Simulation summary

* Ba5AgSi2 (space group I4/mcm, no. 140): r²SCAN ρ_calc 4.47 g cm⁻³
* LaSb2 (space group Cmce, no. 64): r2SCAN+rVV10 ρ_calc 6.90 g cm⁻³
* Tb5Te6 (space group C2/m): r2SCAN+rVV10 ρ_calc 7.52 g cm⁻³, formation energy ΔE_cp relative to the most competing phases 21 meV/atom, N(E_F) 0.35 per eV per atom
* BiPtO4 (space group P2, no. 3): r2SCAN+rVV10 ρ_calc 10.41 g cm⁻³, formation energy ΔE_cp relative to the most competing phases 75 meV/atom, E_coh per atom 4.27 eV atom⁻¹, N(E_F) 0.19 per eV per atom